With HSE06, we obtain for trigonal LiMgAlH6 (P321) a volume of the conventional unit cell of 237.3 Å³ and a number of formula units Z of 3.
Calculations on Pd3Cd3Sb2 (Pm) with LDA yield a volume of the conventional unit cell of 149.6 Å³, a number of atoms in the cell of 8 and a volume per atom of 18.70 Å³.
Calculations on trigonal HfZr4Se10 (P-3m1) with rVV10 yield a volume of the conventional unit cell of 389.7 Å³ and a number of formula units Z of 1.
Calculations on Sc3Rb2CuO6 (C2/m) with r2SCAN yield a volume of the conventional unit cell (Z = 2) of 342.4 Å³.
With r²SCAN+D4, we obtain for L10 MnPt a volume of the conventional unit cell of 29.14 Å³ and a number of atoms in the cell of 2.
With Stillinger-Weber (force field), we obtain for CdHg5Se6 (Pm) a volume of the conventional unit cell (12 atoms) of 336.9 Å³.
With PBEsol, we obtain for orthorhombic GaO (Immm) a volume of the conventional unit cell (8 atoms) of 107.3 Å³ and a volume per atom of 13.41 Å³.
Calculations on orthorhombic ordered LaFe2Ge1.5Si0.5 (Amm2) with r2SCAN yield a volume of the conventional unit cell of 362.2 Å³ and a number of atoms in the cell of 20.
With PET-OMAD-S (machine-learned potential), we obtain for monoclinic Ti2Nb2MoN5 (Cm) a volume of the conventional unit cell of 198.5 Å³ and a number of formula units Z of 2.
With r²SCAN+rVV10, we obtain for monoclinic ErBr3 (C2/m) a volume of the conventional unit cell (16 atoms) of 535.4 Å³.
With PBEsol, we obtain for rhombohedral CoNiGe2Si2 (R3m) a volume of the conventional unit cell (hexagonal axes) of 247.1 Å³, a number of formula units Z of 3 and a volume per atom of 13.73 Å³.
With r2SCAN, we obtain for D022 TaNi3 (I4/mmm) a volume of the conventional unit cell (8 atoms) of 95.84 Å³.
Calculations on Ge4Sn (Imm2) with PBEsol yield a volume of the conventional unit cell (20 atoms) of 501.2 Å³.
Calculations on cubic ordered Sn0.75Ge0.25Te (Pm-3m) with MACE-MPA-0 (machine-learned potential) yield a volume of the conventional unit cell (8 atoms) of 250.8 Å³ and a volume per atom of 31.35 Å³.
With r²SCAN+U, we obtain for CuCoF3 (Pmma) a volume of the conventional unit cell of 130.5 Å³, a number of atoms in the cell of 10 and a volume per atom of 13.05 Å³.
Calculations on orthorhombic HfTi2Rh5 (Pbam) with r2SCAN yield a volume of the conventional unit cell (Z = 2) of 240.5 Å³.